{"formula": "Ba6Au3Br2", "sg": "C2/m", "xc": "r2SCAN meta-GGA", "Fermi-level DOS including spin-orbit effects [per eV per atom]": 0.58}
{"formula": "(1 1 2) Zr2Rh2GeTe surface", "sg": "P-4m2", "xc": "DFT (PBEsol)", "work function φ [eV]": 3.87}
{"formula": "(1 1 1) MgHfRhIr surface", "sg": "F-43m", "case": "top layer half a layer of Rh, then Hf", "xc": "r2SCAN meta-GGA", "work function φ [eV]": 3.85}
{"formula": "ordered K0.5Li0.5BeAs", "sg": "P-3m1", "xc": "r²SCAN shifted to the HSE06 gap", "theoretical optical absorption onset relative to Eg [eV]": 0.42, "energy at which direct absorption first reaches 10 per micrometre [eV]": 2.45, "direct absorption coefficient at 589 nm [per μm]": 0.00, "ideal PCE at 0.5 μm absorber thickness (direct transitions only) [%]": 12.4}
{"formula": "SrMg5Au2", "sg": "Immm", "xc": "r2SCAN meta-GGA", "plasma energy [eV]": 5.51, "rms electron group velocity at EF [×10⁵ m/s]": 7.57, "λ × ρ0 [×10⁻¹⁶ Ω m²]": 13.0, "minimum plasma frequency [eV]": 5.08, "maximum plasma frequency [eV]": 6.02, "figure of merit ρλ along the optimal transport axis [×10⁻¹⁶ Ω m²]": 10.8}
{"formula": "As4S4 (arsenic monosulfide)", "sg": "C2/c", "xc": "r²SCAN+D4", "rigidity modulus [GPa]": 5, "Young's modulus of elasticity [GPa]": 14}
{"formula": "(0 1 0) Sn5S6 surface", "sg": "C2/m", "case": "16.9 Å thick", "xc": "BEEF-vdW", "surface IP [eV]": 5.19}
{"formula": "BaRhCu", "sg": "P-6m2", "xc": "r2SCAN meta-GGA", "mean Ba Bader volume [Å³]": 26.5, "mean Rh Bader volume [Å³]": 26.2, "mean Cu Bader volume [Å³]": 19.1}
{"formula": "wollastonite (monocalcium silicate)", "sg": "P-1", "case": "vacant Si site, Wyckoff position 2i (0.23, 0.55, 0.32)", "xc": "r²SCAN with HSE06 band edges", "remark": "further charges may be stable", "ZPL position for hole capture by a center of charge -2 [eV]": 3.45, "relaxation energy E_rel (hole capture, initial charge -2) [eV]": 1.43, "mean energy of the phonons coupled to hole capture by a centre of charge -2 [meV]": 61, "Huang–Rhys factor (lower bound) for hole capture in the -2 charge state": 23.5, "classical nonradiative hole-trapping barrier (defect charge -2 before capture) [eV]": 0.72, "peak emission energy Eem for hole capture at charge -2 (if radiative) [eV]": 2.02}
{"formula": "BaSn2F10", "sg": "C2/c", "xc": "r2SCAN meta-GGA", "C11 [GPa]": 64.3, "C12 [GPa]": 15.7, "C13 [GPa]": 37.0, "C22 [GPa]": 48.9, "C23 [GPa]": 26.0, "C33 [GPa]": 42.3}
{"formula": "(1 1 0) Y12Co6Si surface", "sg": "Im-3", "xc": "r2SCAN meta-GGA", "surface energy per unit area [J m-2]": 1.18}
{"formula": "Mn2VO4(OH)", "sg": "Pnma", "xc": "r²SCAN+U", "Weiss temperature [K]": -47}
{"formula": "K2PaV2O7", "sg": "C2/m", "xc": "r²SCAN+U", "electron effective mass for density of states calculations [mₑ]": 3.5, "effective density of states at the conduction band edge at room temperature [per cm³]": 1.7e+20, "energy distance to the next-lowest conduction band with the same spin orientation [eV]": 0.50, "energy distance to the bottom of the conduction band of opposite spin [eV]": 0.76, "hole effective mass mp* [mₑ]": 2.3, "mdh* [mₑ]": 2.3}
{"formula": "K2Ti2O5 (potassium dititanate)", "sg": "C2/m", "xc": "r2SCAN meta-GGA", "rigidity modulus [GPa]": 33.2, "Young's modulus of elasticity [GPa]": 85.9, "negative ratio of transverse to axial strain": 0.29, "D_calc [g/cc]": 3.01, "bulk modulus [GPa]": 62.8, "universal elastic anisotropy (AU)": 0.87}
{"formula": "KNaBeCl4", "sg": "P21/m", "xc": "r²SCAN+rVV10", "formation energy [eV/atom]": -2.04}
{"formula": "wolframite-type MnReO4", "xc": "r²SCAN+U", "bulk modulus B [GPa]": 129}
{"formula": "YWN3", "sg": "Cmcm", "xc": "r2SCAN meta-GGA", "frequency of the highest polar LO mode [cm^-1]": 981}
{"formula": "Sr3SiO5 (strontium oxyorthosilicate)", "sg": "P4/ncc", "case": "neutral vacant O site, at (0.09, 0.65, 0.41), Wyckoff 16g, in the O-rich regime", "xc": "r2SCAN meta-GGA", "ΔEf [eV]": 6.24}
{"formula": "Tl2Mn3Te6", "sg": "C2/m", "xc": "r²SCAN+rVV10", "plasma energy [eV]": 2.84, "rms electron group velocity at EF [×10⁵ m/s]": 4.82, "λ × ρ0 [×10⁻¹⁶ Ω m²]": 31.5, "minimum plasma frequency [eV]": 2.61, "maximum plasma frequency [eV]": 3.06, "figure of merit ρλ along the optimal transport axis [×10⁻¹⁶ Ω m²]": 28.3}
{"formula": "SrTeWO6", "sg": "P3", "case": "on the lattice of BaTeWO6", "xc": "DFT (PBEsol)", "bulk modulus B [GPa]": 47}
{"formula": "α-phosphorus(V) nitride", "sg": "C2/c", "expt.": "P3N5 (amorphous): static permittivity 4.4 (film, 298 K, plasma-deposited, independent of frequency)", "xc": "r2SCAN meta-GGA", "low-frequency dielectric constant": 8.0}
{"formula": "K3TaSeS3", "sg": "R3c", "xc": "DD-r²SCANH with spin-orbit coupling", "theoretical E_gap [eV]": 4.43}
{"formula": "Ta22.3Zn11O66.7 glass", "xc": "r²SCAN+rVV10", "remark": "a learned potential made the glass", "material density [g/cc]": 7.361, "Young's modulus of elasticity [GPa]": 95.515, "mean number of nearest neighbours around a cation": 5.294, "mean nearest-neighbour bond distance [angstrom]": 1.968, "formation energy E_f [eV/atom]": -2.715}
{"formula": "amorphous Sn50Ge30W20 oxide", "xc": "r²SCAN+rVV10", "remark": "a learned potential made the glass", "harmonic specific heat at 100 K [J/g·K]": 0.168, "harmonic specific heat at 150 K [J/g·K]": 0.242, "harmonic specific heat at 200 K [J/g·K]": 0.300, "harmonic specific heat at 250 K [J/g·K]": 0.345, "harmonic specific heat at room temperature [J/g·K]": 0.379, "harmonic specific heat at 400 K [J/g·K]": 0.426}